DFT results

When HgZnSe4C4N4 (space group I-4, No. 82) is calculated with r2SCAN meta-GGA (remark: without LO-TO splitting), the highest-frequency Γ mode without LO–TO splitting is 2209 cm-1.

We ran DFT-LDA on MgSiNi3 (space group Pm-3m) (remark: without LO-TO splitting) and found that its highest-frequency Γ mode without LO–TO splitting is 566 cm-1.